Calculated properties

Task: estimate the r²SCAN result for Hf2CsO3N (space group Imm2).
Answer: magnetic moment 0.00 μB per formula unit